DFT results

* Sb2Se3(100)/TiO2(112) (I4_1/amd) heterojunction: r²SCAN+rVV10 with dielectric-dependent hybrid r²SCAN band edges (remark: this method missed its lab check) valence band step from TiO2 to Sb2Se3 2.98 eV, conduction band step from TiO2 to Sb2Se3 0.44 eV [measured: the interface of TiO2 with Sb2Se3: conduction band offset 0.74 eV (Sb2Se3's edge is the higher, film, from valence band offset and separately derived band gaps, HAXPES Kraut method)]
* Al6Ge5(11-20)/YOF(0001) heterojunction: r²SCAN+rVV10 with HSE06 band edges valence band step from YOF to Al6Ge5 4.48 eV, conduction band step from YOF to Al6Ge5 -1.37 eV
* HgCdTe2(001) [zincblende (100)]/InGaSb2(001) [zincblende (100)] heterojunction, coincidence cell 2: r²SCAN+rVV10 with dielectric-dependent hybrid r²SCAN band edges (remark: not checked against measurements) valence band step from InGaSb2 to HgCdTe2 -0.44 eV, conduction band step from InGaSb2 to HgCdTe2 0.01 eV
* GdGaO3(110)/Bi2MoO6(120) heterojunction: r²SCAN+rVV10 with HSE06 band edges (remark: 4f levels left out) valence band step from Bi2MoO6 to GdGaO3 -0.35 eV, conduction band step from Bi2MoO6 to GdGaO3 2.42 eV
* Fm-3m HfO2(110) on P42/mnm GeO2(110): r²SCAN+rVV10 with HSE06 band edges valence band step from GeO2 to HfO2 0.76 eV, conduction band step from GeO2 to HfO2 2.44 eV
* Aea2 Si2CN4(100) on Fm-3m PbS(110): r²SCAN+rVV10 with HSE06 band edges valence band step from PbS to Si2CN4 -1.83 eV, conduction band step from PbS to Si2CN4 3.49 eV
* hexagonal BN(0001)/RbLaO2(0001) heterojunction: r²SCAN+rVV10 with HSE06 band edges valence band step from RbLaO2 to BN -4.03 eV, conduction band step from RbLaO2 to BN -3.26 eV
* SiS2(110)/hexagonal MoTe2(0001) heterojunction, coincidence cell 2: r²SCAN+rVV10 with HSE06 band edges valence band step from MoTe2 to SiS2 -1.80 eV, conduction band step from MoTe2 to SiS2 0.868 eV